Simulation summary

HSE run on TaNbInC [P-6m2], W_Ta defect, 1-in-8 replacement finished: density of states within about 0.4 eV of the Fermi level = 0.336 states/eV per atom